First-principles data

* CsAgZnS2 (Cmme): r2SCAN+rVV10 shifted to the HSE06 gap zero-frequency electronic refractive index 2.21, electronic contribution to the dielectric constant 4.86, RI at 589 nm 2.31, birefringence in the long-wavelength limit 0.110, double refraction for 589 nm light 0.154, V-number 16
* BaMnTeO6 (P312): r2SCAN+U and HSE06 electronic contribution to the dielectric constant 3.81, phonon contribution to the static permittivity 6.81, RI 1.95, double refraction 0.290, sub-gap reflectivity R 0.104, high-frequency polarizability α∞ 15.2 Å³ per formula unit
* CsLiHgSe2 (I-4m2): r2SCAN+rVV10 shifted to the HSE06 gap calculated energy difference ΔE (absorption onset minus band gap) 0.07 eV, lowest photon energy with direct absorption coefficient α_dir ≥ 10 μm⁻¹ 2.78 eV, absorption coefficient at 589 nm from direct transitions 4.3 per μm, limiting efficiency of a 0.5-micrometre-thick solar cell based on the direct absorption spectrum 25.4 %
* Al5NP3As (R3m): MACE-MPA-0 (machine-learned potential) single-crystal elastic constant C44 35.74 GPa, VRH Poisson's ratio 0.348, empirically estimated Vickers hardness 4.930 GPa, aggregate compressional wave velocity VP 7.135 km s⁻¹, speed of sound (shear waves, polycrystal) 3.441 km s⁻¹, θD from the mean sound velocity 431.0 K
* BaTiN2 (I-42d): TASK orientationally averaged effective hole mass (harmonic average) 0.661 mₑ
* V2Ir2Pd (P4/mbm): r2SCAN heat of formation -0.4 eV/atom
* LiHgVO4 (Cmcm): r2SCAN+rVV10 cell volume per atom 13 A^3/atom
* BaAuGe3 (I4mm): r2SCAN cell volume per atom 23 A^3/atom
* LiYP4O12 (C2/c): r2SCAN shifted to the HSE06 gap lowest photon energy with direct absorption coefficient α_dir ≥ 1 μm⁻¹ 8.49 eV, calculated energy difference ΔE (absorption onset minus band gap) 0.36 eV, lowest photon energy with direct absorption coefficient α_dir ≥ 10 μm⁻¹ 8.78 eV, absorption coefficient at 589 nm from direct transitions 0.00 per μm, limiting efficiency of a 0.5-micrometre-thick solar cell based on the direct absorption spectrum 0.0 %
* Ba3Ce2ThBi6 (C2/m): r2SCAN+rVV10 orbital-resolved DOS at EF for Bi 6p (eV⁻¹ per Bi atom) 0.18
* MnMo (P4/nmm): r2SCAN (remark: not the ground state; doubtful) net spin moment 1.0 μB per atom
* K3LaCe2Se6 (C2/m): r2SCAN+rVV10 conduction-band effective mass 18.00 mₑ
* Ba3GeO4 (Pmn21): r2SCAN (remark: signs depend on the cell's orientation) d31 coefficient for second-harmonic generation 2.27 pm/V, d32 coefficient for second-harmonic generation 0.90 pm/V, d33 coefficient for second-harmonic generation 0.33 pm/V
* La2RuRh3Ge4 (P-4m2): r2SCAN Vzz at the La nucleus -8.62 ×10²¹ V/m², quadrupole asymmetry parameter for lanthanum 0.06, absolute value of the nuclear quadrupole coupling constant of lanthanum 43.0 MHz, highest pure quadrupole resonance frequency of lanthanum 9.20 MHz
* Li5V3O8 (C2/m): r2SCAN+U bulk elastic modulus 122 GPa
* YPd2Si (Pnma): r2SCAN ωp (E ∥ a) 2.3 eV, Drude plasma frequency along b 3.0 eV, ħω_p,c 1.9 eV